Task: estimate the r2SCAN meta-GGA result for BiCo2O6 (space group P-31m).
Answer: mean ε2 of the transitions between bands from 800 to 2500 nm 17.3, mean absorption of a small sphere in water from 700 to 1350 nm 15.1 μm² per μm³ and mean absorption of a small sphere in water from 400 to 700 nm 15.2 μm² per μm³

Q: What does r2SCAN meta-GGA give for the C14 NbMn2 (10-11) surface (Nb-terminated, with NbMn beneath)?
A: The work function is 4.08 eV.

Task: estimate the r2SCAN meta-GGA result for Ca4ZnIn2 (space group R-3m).
Answer: field gradient Vzz (Zn) 0.36 ×10²¹ V/m², field gradient's asymmetry (Zn) 0.00, quadrupole coupling size (Zn) 1.08 MHz, highest NQR line (Zn) 0.323 MHz, field gradient Vzz (In) -1.66 ×10²¹ V/m² and field gradient's asymmetry (In) 0.00

Task: estimate the r2SCAN+rVV10 result for monoclinic SrSiO3(10-1) on tetragonal HfGeO4(001).
Answer: work of separation 1.03 J/m², shortest distance across 1.90 Å and interface dipole -1.04 eV